Within HSE06 + spin-orbit coupling, p-type carriers in BCuHg2S4 (I-4, No. 82) is found to have a Seebeck coefficient at 900 K (doping 1e+18 per cm³) of 773 μV/K, a Seebeck coefficient at 900 K (doping 1e+19 per cm³) of 580 μV/K, a Seebeck coefficient at 900 K (doping 1e+20 per cm³) of 384 μV/K and a Seebeck coefficient at 900 K (doping 1e+21 per cm³) of 199 μV/K. LaPd2Al8 (C2/m) was studied in r²SCAN, where its bulk modulus equals 102 GPa. Cu3GeO2(PO4)2 (P21/m) (at 300 K) was studied in r²SCAN, where its cubic forces at classical thermal displacements percent of harmonic equals 15. Within r²SCAN, tetragonal IrTi is found to have a density of 13.41 g/cm³, a cohesive energy of 6.84 eV/atom and a states at Fermi level of 0.932 per eV per atom. The W_Al defect (next to 1 N) in Al6C3N2 (R-3m, No. 166) (1 in 24) was studied in LDA (remark: doubtful), where its net spin moment of the cell equals 0.203 μB and its largest spin moment on one atom equals 0.037 μB. Within r2SCAN+rVV10, CsPrS2 (P6_3/mmc, No. 194) is found to have a bulk over shear modulus of 1.76, a longitudinal sound speed of 4.11 km/s, a transverse sound speed of 2.33 km/s, a mean sound speed of 2.60 km/s, a Debye temperature of 245 K and a minimum lattice thermal conductivity of 0.49 W/(m K). Within r²SCAN, B4La5Rh15 (P4/mmm, No. 123) is found to have a mean Bader basin volume (La) of 17.9 Å³, a mean Bader basin volume (Rh) of 17.3 Å³ and a mean Bader basin volume (B) of 7.1 Å³. Within r²SCAN, Co6SnY12 (Im-3, No. 204) is found to have a bulk modulus of 55 GPa.